First-principles data

PbZn₃S₂Te₂ [R3m, #160]
functional: r2SCAN
conventional cell volume (hexagonal axes, 24 atoms): 644.4 Å³

ZrNb2C3 [P-3m1]
functional: r2SCAN
conventional cell volume (12 atoms): 141.8 Å³